{"compound": "Y2Sc2AlN5", "space_group": "Cm", "method": "DFT (PBEsol)", "volume of the unit cell (Z = 2) [Å³]": 242.0}